Simulation summary

formula & symmetry & theory & remark & result \\
\hline
Hg2CdSeTe2 & Imm2 & DFT-PBEsol & - & cell volume V 388.2 Å³; number of atoms in the cell 12 \\
HfCoGa & Pnma, no. 62 & DFT-PBE & - & cell volume V (Z = 4) 185.2 Å³; volume per atom 15.43 Å³ \\
Ni$_{5}$AlAs & P4/mmm, no. 123 & DFT-PBEsol & - & cell volume (Z = 1) 82.22 Å³ \\
Ga$_{3}$AlSb$_{4}$ & P3m1, no. 156 & PET-OMat-S (machine-learned potential) & - & unit-cell volume 240.8 Å³; number of formula units Z 1; volume per atom 30.10 Å³ \\
ScInGa2S6 & Imm2 & hybrid DFT (HSE06) & - & conventional cell volume 862.1 Å³; number of formula units Z 4 \\
Ca$_{6}$HfO$_{8}$ & Fm$\bar{3}$m, no. 225 & hybrid DFT (HSE06) & - & unit cell volume (60 atoms) 867.6 Å³ \\
Au$_{4}$Ga$_{3}$ & Fmm2, no. 42 & DFT (r2SCAN) & - & cell volume V (Z = 4) 488.1 Å³; volume per atom 17.43 Å³ \\
PtMnSe$_{4}$ & P2/m, no. 10 & rVV10 & not the ground state & unit cell volume 129.8 Å³; number of atoms in the cell 6 \\